Lu₂MgSiO₆ (space group R-3, no. 148) by SCAN+rVV10 → cell volume (hexagonal axes, 30 atoms) 298.3 Å³
Nb₆MnO₄ (space group P4/mmm, no. 123) by r²SCAN → cell volume (11 atoms) 147.7 Å³, volume per atom 13.43 Å³
Ir₅V (space group Cmmm, no. 65) by MACE-MPA-0 (machine-learned potential) → cell volume (12 atoms) 171.3 Å³
CdZn3Te4 (space group I-42m) by r²SCAN+rVV10 → cell volume 473.8 Å³, number of formula units Z 2
PdCa₃ (space group Pnma, no. 62) by r²SCAN → cell volume 503.8 Å³, number of atoms in the cell 16
Zr2Sn2FeCo (space group P4212) by PET-OMat-S (machine-learned potential) → cell volume (Z = 2) 217.9 Å³
AgLiNi₄Zr₄ (space group P4/mbm, no. 127) by r²SCAN → cell volume (20 atoms) 330.6 Å³
HfFeIrIn (space group F-43m) by SOGGA → cell volume (16 atoms) 248.2 Å³